First-principles data

[r2SCAN] Er contact to InP (100): interfacial energy γ = -3.43 J/m²
[revTPSS] rhombohedral Al5Ga2As2Sb5 [R3m] (remark: doubtful: it includes the strain energy of another functional's geometry): ΔH_f = -0.16 eV atom⁻¹
[optB88-vdW] monoclinic SnKBrI2 [P21/m]: lowest q = 0 optical phonon frequency ν_opt (minus sign if imaginary) = 26.09 cm⁻¹
[r2SCAN] tetragonal Fe2MnTi [P4/mmm]: free-carrier plasma frequency = 4.04 eV, √⟨v_F²⟩ = 3.02 ×10⁵ m/s, ρ_0 × λ = 10.4 ×10⁻¹⁶ Ω m², lowest free-carrier plasma energy = 3.86 eV, largest principal plasma frequency = 4.13 eV, ρλ along the most favorable axis = 10.2 ×10⁻¹⁶ Ω m²
[r2SCAN] monoclinic SnZnLi2S4 [Pc]: vibrational Helmholtz free energy at 50 K = 44 meV per atom, vibrational Helmholtz free energy at 100 K = 41 meV per atom, vibrational Helmholtz free energy at 200 K = 27 meV per atom, vibrational Helmholtz free energy at 298 K = 3 meV per atom, vibrational Helmholtz free energy at 600 K = -111 meV per atom, vibrational Helmholtz free energy at 1000 K = -320 meV per atom
[HSE06] AgMgAsO4 [I-4], Li on Mg's site (remark: further charges may be stable): (0/-) defect level above the top of the valence band = 0.66 eV, (0/-) defect level below the bottom of the conduction band = 2.86 eV
[r2SCAN+rVV10] amorphous Si38Ba28Pb22Te12 oxide (remark: a learned potential made the glass; this method failed its lab check; its conductivities tend to be low): Allen-Feldman thermal conductivity at 300 K = 0.372 W m⁻¹ K⁻¹, thermal diffusivity at 300 K = 0.210 mm²/s
[HSE06] hexagonal Sn3Mg2O8 [P63mc]: HSE06 BTE lattice thermal conductivity κ_L in the best-conducting direction at 300 K = 13.89 W m⁻¹ K⁻¹